DFT-r2SCAN gives RuSn$_{2}$ in I4/mcm a ρ$_{0}$ × λ (∥ c) of 13.59 10⁻¹⁶ Ω m².
DFT-PBEsol gives BaZn$_{2}$AgSi in I4mm (on the lattice of BaMg2AgSi) a ρ$_{0}$ × λ (∥ c) of 18.48 10⁻¹⁶ Ω m².
DFT-r2SCAN gives W$_{2}$Cu$_{3}$Zn in P4/mmm (on the lattice of W2Ir3Zn) a ρ$_{0}$ × λ (∥ c) of 24.67 10⁻¹⁶ Ω m².
DFT-r2SCAN gives LaCu$_{4}$ in I4/mmm a ρ$_{0}$ × λ (∥ c) of 16.20 10⁻¹⁶ Ω m².
DFT-PBEsol predicts that HfZrZn in P63/mmc (on the lattice of HfZrAl) has a ρ$_{0}$ × λ (∥ c) of 8.569 10⁻¹⁶ Ω m².
vdW-DF2 predicts that Ni$_{2}$In$_{3}$ in P$\bar{3}$m1 has a ρ$_{0}$ × λ (∥ c) of 20.21 10⁻¹⁶ Ω m².
DFT-r2SCAN gives Y$_{3}$N$_{2}$ in P$\bar{3}$m1 a ρ$_{0}$ × λ (∥ c) of 110.5 10⁻¹⁶ Ω m².
DFT-PBEsol predicts that Sc$_{3}$Pd$_{2}$Au in P4/mmm (on the lattice of Sc3Pd2Ni) has a ρ$_{0}$ × λ (∥ c) of 8.595 10⁻¹⁶ Ω m².
DFT-r2SCAN gives CaMgZn2Al in I-4m2 a ρ$_{0}$ × λ (∥ c) of 10.90 10⁻¹⁶ Ω m².
DFT-PBEsol predicts that GaGe in P4/nmm has a ρ$_{0}$ × λ (∥ c) of 5.303 10⁻¹⁶ Ω m².